Simulation summary

Within r2SCAN+rVV10 shifted to the HSE06 gap, Tb2GeBr2 (P-3m1, no. 164) (remark: 4f levels left out) is found to have a calculated absorption onset energy minus bandgap of 0.44 eV, an E_onset (direct absorption, α = 10/μm) of 0.90 eV, an optical absorption coefficient for vertical transitions at a wavelength of 589 nm of 32 per μm and a theoretical maximum power conversion efficiency of a 0.5 μm thick solar cell from direct absorption of 7.4 %. Within r2SCAN shifted to the HSE06 gap, AcBeZrN3 (P21/m, no. 11) is found to have a calculated absorption onset energy minus bandgap of 0.43 eV, an E_onset (direct absorption, α = 10/μm) of 3.40 eV, an optical absorption coefficient for vertical transitions at a wavelength of 589 nm of 3.4 per μm and a theoretical maximum power conversion efficiency of a 0.5 μm thick solar cell from direct absorption of 21.0 %. Within r2SCAN shifted to the HSE06 gap, KCuZnF6 (Imma) is found to have a calculated absorption onset energy minus bandgap of 0.14 eV, an E_onset (direct absorption, α = 10/μm) of 3.18 eV, an optical absorption coefficient for vertical transitions at a wavelength of 589 nm of 0.00 per μm and a theoretical maximum power conversion efficiency of a 0.5 μm thick solar cell from direct absorption of 6.2 %. Within r2SCAN+U shifted to the HSE06 gap, CaLa2Fe3O9 (Pnma) is found to have a calculated absorption onset energy minus bandgap of 0.11 eV, an E_onset (direct absorption, α = 10/μm) of 1.25 eV, an optical absorption coefficient for vertical transitions at a wavelength of 589 nm of 12 per μm and a theoretical maximum power conversion efficiency of a 0.5 μm thick solar cell from direct absorption of 24.2 %. Within r2SCAN+rVV10 shifted to the HSE06 gap, Rb3Nd2TmTe6 (C2/m, no. 12) (remark: 4f levels left out) is found to have a calculated absorption onset energy minus bandgap of 0.81 eV, an E_onset (direct absorption, α = 10/μm) of 2.83 eV, an optical absorption coefficient for vertical transitions at a wavelength of 589 nm of 0.00 per μm and a theoretical maximum power conversion efficiency of a 0.5 μm thick solar cell from direct absorption of 5.6 %. SrWON2 (Pca21, no. 29) was studied in r2SCAN shifted to the HSE06 gap, where its calculated absorption onset energy minus bandgap equals 0.30 eV, its E_onset (direct absorption, α = 10/μm) equals 2.42 eV, its optical absorption coefficient for vertical transitions at a wavelength of 589 nm equals 0.32 per μm and its theoretical maximum power conversion efficiency of a 0.5 μm thick solar cell from direct absorption equals 16.3 %. Within r2SCAN+U+rVV10 shifted to the HSE06 gap, MgFe2I8 (C2/m) is found to have a calculated absorption onset energy minus bandgap of 0.02 eV, an E_onset (direct absorption, α = 10/μm) of 2.26 eV, an optical absorption coefficient for vertical transitions at a wavelength of 589 nm of 0.00 per μm and a theoretical maximum power conversion efficiency of a 0.5 μm thick solar cell from direct absorption of 19.5 %. CeSe2Br2 (C2/m, no. 12) was studied in r2SCAN+rVV10 shifted to the HSE06 gap, where its calculated absorption onset energy minus bandgap equals 0.14 eV, its E_onset (direct absorption, α = 10/μm) equals 1.77 eV, its optical absorption coefficient for vertical transitions at a wavelength of 589 nm equals 22 per μm and its theoretical maximum power conversion efficiency of a 0.5 μm thick solar cell from direct absorption equals 27.5 %. Within r2SCAN+rVV10 shifted to the HSE06 gap, PbCm2Br2 (P-3m1, no. 164) is found to have a calculated absorption onset energy minus bandgap of 0.35 eV, an E_onset (direct absorption, α = 10/μm) of 0.86 eV, an optical absorption coefficient for vertical transitions at a wavelength of 589 nm of 27 per μm and a theoretical maximum power conversion efficiency of a 0.5 μm thick solar cell from direct absorption of 6.7 %. Within r2SCAN shifted to the HSE06 gap, YbBi2O4I (P4/mmm) is found to have a calculated absorption onset energy minus bandgap of 1.05 eV, an E_onset (direct absorption, α = 10/μm) of 3.80 eV, an optical absorption coefficient for vertical transitions at a wavelength of 589 nm of 0.00 per μm and a theoretical maximum power conversion efficiency of a 0.5 μm thick solar cell from direct absorption of 8.9 %. Within r2SCAN shifted to the HSE06 gap, BaSrAg2S2F2 (P4mm, no. 99) is found to have a calculated absorption onset energy minus bandgap of 0.03 eV, an E_onset (direct absorption, α = 10/μm) of 3.86 eV, an optical absorption coefficient for vertical transitions at a wavelength of 589 nm of 0.00 per μm and a theoretical maximum power conversion efficiency of a 0.5 μm thick solar cell from direct absorption of 13.5 %. Within r2SCAN+rVV10 shifted to the HSE06 gap, calcium superoxide (P2/m, no. 10) is found to have a calculated absorption onset energy minus bandgap of 0.02 eV, an E_onset (direct absorption, α = 10/μm) of 2.57 eV, an optical absorption coefficient for vertical transitions at a wavelength of 589 nm of 0.00 per μm and a theoretical maximum power conversion efficiency of a 0.5 μm thick solar cell from direct absorption of 14.9 %. Sr2ZnHfS5 (Cmc21, no. 36) was studied in r2SCAN shifted to the HSE06 gap, where its calculated absorption onset energy minus bandgap equals 0.50 eV, its E_onset (direct absorption, α = 10/μm) equals 3.78 eV, its optical absorption coefficient for vertical transitions at a wavelength of 589 nm equals 0.32 per μm and its theoretical maximum power conversion efficiency of a 0.5 μm thick solar cell from direct absorption equals 11.8 %. NiAl2Se4 (R-3m) was studied in r2SCAN+rVV10 shifted to the HSE06 gap, where its calculated absorption onset energy minus bandgap equals 0.11 eV, its E_onset (direct absorption, α = 10/μm) equals 2.37 eV, its optical absorption coefficient for vertical transitions at a wavelength of 589 nm equals 0.00 per μm and its theoretical maximum power conversion efficiency of a 0.5 μm thick solar cell from direct absorption equals 17.7 %. Within r2SCAN+rVV10 shifted to the HSE06 gap, K2AcNpS4 (P2/m, no. 10) is found to have a calculated absorption onset energy minus bandgap of 0.33 eV, an E_onset (direct absorption, α = 10/μm) of 2.64 eV, an optical absorption coefficient for vertical transitions at a wavelength of 589 nm of 0.67 per μm and a theoretical maximum power conversion efficiency of a 0.5 μm thick solar cell from direct absorption of 19.2 %. SrNiPaS3 (Cmcm) was studied in r2SCAN shifted to the HSE06 gap, where its calculated absorption onset energy minus bandgap equals 0.04 eV, its E_onset (direct absorption, α = 10/μm) equals 0.97 eV, its optical absorption coefficient for vertical transitions at a wavelength of 589 nm equals 31 per μm and its theoretical maximum power conversion efficiency of a 0.5 μm thick solar cell from direct absorption equals 21.0 %.